When monoclinic Y2PdSn3 (Cm, No. 8) is calculated with r²SCAN, the Fermi-level density of states g(E_F) in the presence of SOC is 0.59 per eV per atom.